compound & symmetry & functional & remark & result \\
\hline
cubic SnP & - & r2SCAN meta-GGA & - & magnetic moment 0.00 μB/formula unit \\
MgMnSi & #129 & r2SCAN meta-GGA & - & magnetic moment 0.00 μB per formula unit \\
zircon-type LuVO4 & I41/amd & r²SCAN+rVV10 & - & total magnetic moment 0.00 μB per formula unit \\
L10 FePt & #123 & DFT (PBEsol) & - & total spin moment per formula unit 3.19 μB \\
Rb2AuTl & Fm-3m & DFT (PBEsol) & - & net magnetisation per formula unit 0.00 μ_B \\
CdFeS2 & #122 & r²SCAN+rVV10 & - & magnetic moment per formula unit 0.00 μB \\
antiperovskite Er3InN & - & DFT (PBE) & 4f moments left out & total magnetic moment 0.00 μB/formula unit \\
ReFeAs & #189 & DFT (PBE) & - & total magnetic moment 0.26 μB per formula unit \\
Si5O7(BO3)2 & #174 & r2SCAN meta-GGA & - & total spin moment 0.00 μB per formula unit \\
CsTh2Zr3N6 & #164 & r²SCAN+rVV10 & - & net magnetic moment 0.00 μB/formula unit \\
MnCo2Sn & #225 & r2SCAN meta-GGA & - & magnetic moment per formula unit 5.22 μB \\
ErAsTe & #62 & rev-vdW-DF2 & 4f moments left out & net moment per formula unit 0.00 μB \\
MnSe & #36 & DFT (PBEsol) & - & net magnetic moment 0.00 μB/formula unit \\
Mn3GeC & #166 & revTPSS & - & total spin moment 0.00 μB/formula unit \\
Pd2Mn3O8 & #166 & r2SCAN meta-GGA & - & total spin moment 0.00 μB/formula unit \\
KSrMgF5 & #129 & r²SCAN+rVV10 & - & net magnetic moment 0.00 μB/formula unit \\